Calculated properties

HSE06+BSE run on tetragonal NaTlCl₄ in I4₁/a finished: binding energy of the lowest direct exciton = 0.931 eV, energy of the lowest bright exciton = 2.466 eV
r2SCAN with HSE06 band edges run on BeGeP2 in I-42d, Pm on Ge's site, in the growth that favours it most finished: formation energy with Fermi level in mid gap = 3.20 eV